Computed values

Cs2NaSbCl6 double perovskite (space group Fm-3m) | derived from HSE06, and from the study of self-trapping (r2SCAN+rVV10, with the carrier's self-interaction removed), with any spin-orbit correction | calculated energy gap, corrected for any spin-orbit coupling, minus the depth of the self-trapped hole (STH) state measured from the VBM 1.97 eV
hafnium zirconium oxide (Hf7ZrO16) (space group #2) | derived from HSE06, and from the study of self-trapping (r2SCAN, with the carrier's self-interaction removed), with any spin-orbit correction | calculated energy gap, corrected for any spin-orbit coupling, minus the depth of the self-trapped hole (STH) state measured from the VBM 4.23 eV